Compound & Space group & System & Theory & net spin magnetization integrated over the cell [Bohr magnetons] & Largest on-site spin moment [Bohr magnetons] \\
\hline
CaGa2SiN4 & I-42m & neutral Si vacancy, 32-atom cell & PBEsol+D3(BJ) & 4 & 0.545 \\